{"compound": "AuAs", "space_group": "P4_2/mmc", "method": "DFT (r2SCAN)", "energy above the ground-state hull [meV atom⁻¹]": 8, "cohesive energy of the solid [eV per atom]": 3.18, "N(EF) [per eV per atom]": 0.17, "Sommerfeld constant without mass enhancement [mJ/(mol K²)]": 0.78, "mass density [g/cm^3]": 9.31, "formation enthalpy with spin-orbit coupling [eV per atom]": -0.047}
{"compound": "W3Ti2As4", "space_group": "Cm", "method": "DFT (r2SCAN)", "energy above the ground-state hull [meV atom⁻¹]": 94, "cohesive energy of the solid [eV per atom]": 5.39, "N(EF) [per eV per atom]": 0.31, "Sommerfeld constant without mass enhancement [mJ/(mol K²)]": 6.57, "mass density [g/cm^3]": 10.23, "formation enthalpy with spin-orbit coupling [eV per atom]": -0.398}
{"compound": "Pt2VTi5", "space_group": "P-4m2", "method": "DFT (r2SCAN)", "energy above the ground-state hull [meV atom⁻¹]": 2, "cohesive energy of the solid [eV per atom]": 5.60, "N(EF) [per eV per atom]": 0.79, "Sommerfeld constant without mass enhancement [mJ/(mol K²)]": 14.88, "mass density [g/cm^3]": 9.09, "formation enthalpy with spin-orbit coupling [eV per atom]": -0.673}
{"compound": "ZnCuTi", "space_group": "P4/nmm", "method": "DFT (r2SCAN)", "energy above the ground-state hull [meV atom⁻¹]": 85, "cohesive energy of the solid [eV per atom]": 3.48, "N(EF) [per eV per atom]": 0.29, "Sommerfeld constant without mass enhancement [mJ/(mol K²)]": 2.04, "mass density [g/cm^3]": 6.95}
{"compound": "Pt3La2Ge4Si", "space_group": "P-4m2", "method": "DFT (r2SCAN)", "energy above the ground-state hull [meV atom⁻¹]": 74, "cohesive energy of the solid [eV per atom]": 5.40, "N(EF) [per eV per atom]": 0.35, "Sommerfeld constant without mass enhancement [mJ/(mol K²)]": 8.3, "mass density [g/cm^3]": 10.06, "formation enthalpy with spin-orbit coupling [eV per atom]": -0.881}
{"compound": "rock-salt holmium monotelluride (HoTe)", "space_group": "Fm-3m", "method": "r2SCAN+rVV10", "remark": "4f levels left out", "energy above the ground-state hull [meV atom⁻¹]": 41, "N(EF) [per eV per atom]": 0.53, "Sommerfeld constant without mass enhancement [mJ/(mol K²)]": 2.48, "mass density [g/cm^3]": 8.65, "formation enthalpy with spin-orbit coupling [eV per atom]": -1.485}
{"compound": "Ga4ScLa", "space_group": "P6/mmm", "method": "DFT (r2SCAN)", "energy above the ground-state hull [meV atom⁻¹]": 49, "cohesive energy of the solid [eV per atom]": 3.89, "N(EF) [per eV per atom]": 0.57, "Sommerfeld constant without mass enhancement [mJ/(mol K²)]": 7.98, "mass density [g/cm^3]": 6.31}
{"compound": "Pd9V2Mg", "space_group": "P4/mmm", "method": "DFT (r2SCAN)", "energy above the ground-state hull [meV atom⁻¹]": 2, "cohesive energy of the solid [eV per atom]": 4.35, "N(EF) [per eV per atom]": 0.80, "Sommerfeld constant without mass enhancement [mJ/(mol K²)]": 22.7, "mass density [g/cm^3]": 10.17}
{"compound": "Au2PtBa6", "space_group": "P2_1/c", "method": "DFT (r2SCAN)", "energy above the ground-state hull [meV atom⁻¹]": 8, "cohesive energy of the solid [eV per atom]": 3.36, "N(EF) [per eV per atom]": 0.75, "Sommerfeld constant without mass enhancement [mJ/(mol K²)]": 15.93, "mass density [g/cm^3]": 5.88, "formation enthalpy with spin-orbit coupling [eV per atom]": -0.596}
{"compound": "Ti6PdS12", "space_group": "C2/m", "method": "DFT (r2SCAN)", "energy above the ground-state hull [meV atom⁻¹]": 2, "cohesive energy of the solid [eV per atom]": 5.00, "N(EF) [per eV per atom]": 0.22, "Sommerfeld constant without mass enhancement [mJ/(mol K²)]": 10.1, "mass density [g/cm^3]": 3.59}
{"compound": "MnCoRh4Ga2", "space_group": "P4/mmm", "method": "DFT (r2SCAN)", "energy above the ground-state hull [meV atom⁻¹]": 10, "cohesive energy of the solid [eV per atom]": 4.97, "N(EF) [per eV per atom]": 0.26, "Sommerfeld constant without mass enhancement [mJ/(mol K²)]": 4.96, "mass density [g/cm^3]": 10.28}
{"compound": "CuPd5P", "space_group": "P4/mmm", "method": "DFT (r2SCAN)", "energy above the ground-state hull [meV atom⁻¹]": 11, "cohesive energy of the solid [eV per atom]": 4.30, "N(EF) [per eV per atom]": 0.42, "Sommerfeld constant without mass enhancement [mJ/(mol K²)]": 6.93, "mass density [g/cm^3]": 10.23}
{"compound": "KPt2Pb2", "space_group": "C2/m", "method": "DFT (r2SCAN)", "energy above the ground-state hull [meV atom⁻¹]": 15, "cohesive energy of the solid [eV per atom]": 3.90, "N(EF) [per eV per atom]": 0.51, "Sommerfeld constant without mass enhancement [mJ/(mol K²)]": 5.95, "mass density [g/cm^3]": 10.39, "formation enthalpy with spin-orbit coupling [eV per atom]": -0.282}
{"compound": "AlZn3Zr12", "space_group": "P4/mmm", "method": "DFT (r2SCAN)", "energy above the ground-state hull [meV atom⁻¹]": 24, "cohesive energy of the solid [eV per atom]": 4.94, "N(EF) [per eV per atom]": 0.82, "Sommerfeld constant without mass enhancement [mJ/(mol K²)]": 30.9, "mass density [g/cm^3]": 6.64}
{"compound": "CrSnSe2", "space_group": "R-3m", "method": "DFT (r2SCAN)", "energy above the ground-state hull [meV atom⁻¹]": 81, "cohesive energy of the solid [eV per atom]": 3.50, "N(EF) [per eV per atom]": 0.32, "Sommerfeld constant without mass enhancement [mJ/(mol K²)]": 3.00, "mass density [g/cm^3]": 5.73, "formation enthalpy with spin-orbit coupling [eV per atom]": -0.552}
{"compound": "GaPd7Ca2P3", "space_group": "I-4m2", "method": "DFT (r2SCAN)", "energy above the ground-state hull [meV atom⁻¹]": 0.0, "cohesive energy of the solid [eV per atom]": 4.39, "N(EF) [per eV per atom]": 0.41, "Sommerfeld constant without mass enhancement [mJ/(mol K²)]": 12.7, "mass density [g/cm^3]": 7.52}
{"compound": "Nb5Ga2Al", "space_group": "I4/mcm", "method": "DFT (r2SCAN)", "energy above the ground-state hull [meV atom⁻¹]": 46, "cohesive energy of the solid [eV per atom]": 5.54, "N(EF) [per eV per atom]": 0.57, "Sommerfeld constant without mass enhancement [mJ/(mol K²)]": 10.64, "mass density [g/cm^3]": 7.67}
{"compound": "Pt3IrZr2Si4", "space_group": "P-4m2", "method": "DFT (r2SCAN)", "energy above the ground-state hull [meV atom⁻¹]": 40, "cohesive energy of the solid [eV per atom]": 6.43, "N(EF) [per eV per atom]": 0.16, "Sommerfeld constant without mass enhancement [mJ/(mol K²)]": 3.8, "mass density [g/cm^3]": 11.15, "formation enthalpy with spin-orbit coupling [eV per atom]": -1.005}
{"compound": "Zn6CaBa2", "space_group": "P6/mmm", "method": "DFT (r2SCAN)", "energy above the ground-state hull [meV atom⁻¹]": 48, "cohesive energy of the solid [eV per atom]": 1.87, "N(EF) [per eV per atom]": 0.68, "Sommerfeld constant without mass enhancement [mJ/(mol K²)]": 14.40, "mass density [g/cm^3]": 4.97}
{"compound": "MgY4Se5", "space_group": "I4/m", "method": "DFT (r2SCAN)", "energy above the ground-state hull [meV atom⁻¹]": 83, "cohesive energy of the solid [eV per atom]": 4.95, "N(EF) [per eV per atom]": 0.40, "Sommerfeld constant without mass enhancement [mJ/(mol K²)]": 9.5, "mass density [g/cm^3]": 5.51}
{"compound": "Ni6GaAl", "space_group": "P4/mmm", "method": "DFT (r2SCAN)", "energy above the ground-state hull [meV atom⁻¹]": 0.0, "cohesive energy of the solid [eV per atom]": 4.65, "N(EF) [per eV per atom]": 0.51, "Sommerfeld constant without mass enhancement [mJ/(mol K²)]": 9.68, "mass density [g/cm^3]": 8.45}
{"compound": "Ni3VNb", "space_group": "Cmcm", "method": "DFT (r2SCAN)", "energy above the ground-state hull [meV atom⁻¹]": 88, "cohesive energy of the solid [eV per atom]": 5.17, "N(EF) [per eV per atom]": 0.91, "Sommerfeld constant without mass enhancement [mJ/(mol K²)]": 10.75, "mass density [g/cm^3]": 8.52}
{"compound": "YTi2Ge2", "space_group": "I4/mmm", "method": "DFT (r2SCAN)", "energy above the ground-state hull [meV atom⁻¹]": 70, "cohesive energy of the solid [eV per atom]": 5.03, "N(EF) [per eV per atom]": 0.32, "Sommerfeld constant without mass enhancement [mJ/(mol K²)]": 3.85, "mass density [g/cm^3]": 5.68}
{"compound": "Co3Y4", "space_group": "R-3m", "method": "DFT (r2SCAN)", "energy above the ground-state hull [meV atom⁻¹]": 95, "cohesive energy of the solid [eV per atom]": 4.38, "N(EF) [per eV per atom]": 0.30, "Sommerfeld constant without mass enhancement [mJ/(mol K²)]": 4.90, "mass density [g/cm^3]": 5.81}
{"compound": "Be2Ta3B4", "space_group": "C2/m", "method": "DFT (r2SCAN)", "energy above the ground-state hull [meV atom⁻¹]": 0.0, "cohesive energy of the solid [eV per atom]": 6.99, "N(EF) [per eV per atom]": 0.17, "Sommerfeld constant without mass enhancement [mJ/(mol K²)]": 3.51, "mass density [g/cm^3]": 11.64, "formation enthalpy with spin-orbit coupling [eV per atom]": -0.733}
{"compound": "Zn3AgCa2", "space_group": "Fmmm", "method": "DFT (r2SCAN)", "energy above the ground-state hull [meV atom⁻¹]": 28, "cohesive energy of the solid [eV per atom]": 2.19, "N(EF) [per eV per atom]": 0.45, "Sommerfeld constant without mass enhancement [mJ/(mol K²)]": 6.42, "mass density [g/cm^3]": 4.81}
{"compound": "Ga2Cu2Ca3", "space_group": "Pbcm", "method": "DFT (r2SCAN)", "energy above the ground-state hull [meV atom⁻¹]": 1, "cohesive energy of the solid [eV per atom]": 3.18, "N(EF) [per eV per atom]": 0.47, "Sommerfeld constant without mass enhancement [mJ/(mol K²)]": 7.77, "mass density [g/cm^3]": 4.18}
{"compound": "NaFr2At", "space_group": "P4/mmm", "method": "r2SCAN+rVV10", "energy above the ground-state hull [meV atom⁻¹]": 52, "N(EF) [per eV per atom]": 0.32, "Sommerfeld constant without mass enhancement [mJ/(mol K²)]": 3.00, "mass density [g/cm^3]": 4.57, "formation enthalpy with spin-orbit coupling [eV per atom]": -0.680}
{"compound": "Sc4Sb2PS", "space_group": "P2/m", "method": "DFT (r2SCAN)", "energy above the ground-state hull [meV atom⁻¹]": 60, "cohesive energy of the solid [eV per atom]": 4.93, "N(EF) [per eV per atom]": 0.31, "Sommerfeld constant without mass enhancement [mJ/(mol K²)]": 5.92, "mass density [g/cm^3]": 4.67, "formation enthalpy with spin-orbit coupling [eV per atom]": -1.484}
{"compound": "SnCo2Mg2", "space_group": "P4/mbm", "method": "DFT (r2SCAN)", "energy above the ground-state hull [meV atom⁻¹]": 228, "cohesive energy of the solid [eV per atom]": 3.16, "N(EF) [per eV per atom]": 0.71, "Sommerfeld constant without mass enhancement [mJ/(mol K²)]": 8.30, "mass density [g/cm^3]": 5.57, "formation enthalpy with spin-orbit coupling [eV per atom]": 0.071}
{"compound": "PtPd3V", "space_group": "Cmcm", "method": "DFT (r2SCAN)", "energy above the ground-state hull [meV atom⁻¹]": 15, "cohesive energy of the solid [eV per atom]": 4.84, "N(EF) [per eV per atom]": 0.86, "Sommerfeld constant without mass enhancement [mJ/(mol K²)]": 10.20, "mass density [g/cm^3]": 12.81, "formation enthalpy with spin-orbit coupling [eV per atom]": -0.308}
{"compound": "Pd2Mg9Ca3", "space_group": "Immm", "method": "DFT (r2SCAN)", "energy above the ground-state hull [meV atom⁻¹]": 107, "cohesive energy of the solid [eV per atom]": 2.34, "N(EF) [per eV per atom]": 0.51, "Sommerfeld constant without mass enhancement [mJ/(mol K²)]": 16.9, "mass density [g/cm^3]": 2.71}